Calculated properties

According to r2SCAN+rVV10, Rb<sub>4</sub>At<sub>3</sub>Br [Cmmm] has an electric field gradient V<sub>zz</sub> at Br of 0.98 ×10²¹ V/m², a quadrupole asymmetry parameter for bromine of 0.86, a magnitude of C<sub>Q</sub>(Br) of 7.31 MHz and a highest nuclear quadrupole resonance frequency of bromine of 4.07 MHz.

At the r2SCAN+rVV10 level, InS (010) (Pnnm) with a NaLuS<sub>2</sub> (0001) (R-3m) overlayer shows a work of interfacial separation of 0.30 J/m^2, a d<sub>min</sub> (film–substrate) of 2.89 Å and a dipole potential step across the interface of -1.70 eV.

According to r²SCAN, the (103) surface plane of Ba<sub>2</sub>CaCu<sub>2</sub>HgO<sub>6</sub> (Hg1212) (half a layer of CaHg termination above CuO) has a change in distance of the outermost Ca atoms from the slab midplane on relaxation of -0.26 Å and a change in distance of the outermost Hg atoms from the slab midplane on relaxation of -0.29 Å.

According to r2SCAN+rVV10, MgSn<sub>2</sub>Se<sub>4</sub> [C2/m] has an average Bader charge of Mg of 1.67 e, an average Bader charge of Sn of 0.91 e and an average Bader charge of Se of -0.87 e.